{"formula": "Ba3InSn8", "sg": "P3m1", "case": "119Sn Mössbauer spectrum", "xc": "r²SCAN", "⟨δ⟩ relative to CaSnO3 or SnO2 [mm/s]": 2.47}
{"formula": "Sr2Pt4AgSn3", "sg": "P-4m2", "case": "119Sn Mössbauer spectrum", "xc": "r²SCAN", "⟨δ⟩ relative to CaSnO3 or SnO2 [mm/s]": 1.69}
{"formula": "Ti4TaNi5Sn5", "sg": "R3m", "case": "119Sn Mössbauer spectrum", "xc": "r²SCAN", "⟨δ⟩ relative to CaSnO3 or SnO2 [mm/s]": 1.48}
{"formula": "Ca3Co4Sn13", "sg": "Pm-3n", "case": "119Sn Mössbauer spectrum", "xc": "r²SCAN", "⟨δ⟩ relative to CaSnO3 or SnO2 [mm/s]": 2.23}